Simulation summary

* amorphous Zn–Mg–O (37 at.% Zn, 13 at.% Mg and 50 at.% O): r²SCAN+rVV10 (remark: a learned potential made the glass; this method failed its lab check; its conductivities tend to be low) thermal conductivity at 600 K from Allen-Feldman theory 0.910 W m-1 K-1